Crystal; Space group; Method; Formation energy [eV per atom]
HfWC2; R-3m; r2SCAN; -0.50